Calculations on Hg2Cd2S3Te in No. 7 with r2SCAN+D4 yield a unit-cell volume of 440.6 Å³ and a number of atoms in the cell of 16.
Calculations on NaGaCl3 in P21/m with r2SCAN+rVV10 yield a unit-cell volume of 515.2 Å³ and a number of formula units Z of 4.
With SevenNet-l3i5 (machine-learned potential), we obtain for Cu3SbS4 in No. 215 a unit-cell volume of 158.9 Å³ and a number of formula units Z of 1.
Calculations on Bi3Sc4SbSe4 in No. 107 with DFT (PBEsol) yield a unit-cell volume of 580.0 Å³ and a number of formula units Z of 2.
Calculations on VN in P63/mmc with DFT (PBEsol) yield a unit-cell volume of 33.26 Å³, a number of atoms in the cell of 4 and a volume per atom of 8.315 Å³.
Calculations on InNi2PdSb in No. 156 with MACE-MPA-0 (machine-learned potential) yield a unit-cell volume of 84.11 Å³ and a number of atoms in the cell of 5.
With vdW-DF-cx, we obtain for CuLa3O2S3 in No. 62 a unit-cell volume of 673.2 Å³ and a number of formula units Z of 4.
Calculations on ordered SnS0.6Se0.4 in No. 166 with WC yield a unit-cell volume (hexagonal axes, 30 atoms) of 760.6 Å³.
With DFT-LDA, we obtain for rock-salt CrN in Fm-3m (remark: not the ground state) a unit-cell volume of 63.68 Å³, a number of formula units Z of 4 and a volume per atom of 7.960 Å³.
Calculations on CaRu4P4 in Cmmm with r2SCAN+rVV10 yield a unit-cell volume (Z = 2) of 301.3 Å³.
Calculations on Ga3AlN4 in No. 215 with MS0 yield a unit-cell volume of 88.78 Å³, a number of formula units Z of 1 and a volume per atom of 11.10 Å³.
Calculations on AlLiGeSiN4 in No. 7 with r2SCAN meta-GGA yield a unit-cell volume (Z = 2) of 163.8 Å³.